Calculated properties

- NaMnPt2O6 (Cmmm): r²SCAN (remark: the magnetic order is undecided) magnetic moment 4.0 μB/formula unit